In6WO12 (R-3, rhombohedral) was studied in r2SCAN, where its O rms vibrational amplitude per axis at 0 K equals 5.6 pm, its O rms vibrational amplitude per axis at 300 K equals 8.2 pm, its In rms vibrational amplitude per axis at 0 K equals 3.4 pm, its In rms vibrational amplitude per axis at 300 K equals 7.0 pm, its W rms vibrational amplitude per axis at 0 K equals 2.7 pm and its W rms vibrational amplitude per axis at 300 K equals 5.8 pm.
zinc-blende GaSb (F-43m) was studied in r2SCAN, where its Ga rms vibrational amplitude per axis at 0 K equals 4.5 pm, its Ga rms vibrational amplitude per axis at 300 K equals 10.7 pm, its Sb rms vibrational amplitude per axis at 0 K equals 3.9 pm and its Sb rms vibrational amplitude per axis at 300 K equals 9.9 pm.